Simulation summary

Crystal & Symmetry & Method & Remark & Result \\
\hline
Ru(0001) on LiGaO2(010) (β-NaFeO2 structure) & - & r2SCAN+rVV10 & this method failed a lab check: a work of adhesion's change between two substrates & ideal work of separation 1.73 J/m^2; adhesion work (no more than twice the surface energy of the metal) 1.73 J/m^2; equilibrium wetting angle θ$_{eq}$ 118 degrees \\
intermetallic La$_2$RhGa$_8$ & No. 123 & r²SCAN & - & principal component of the electric field gradient at the rhodium site -2.64 ×10²¹ V/m²; Rh-site field-gradient asymmetry parameter 0.00 \\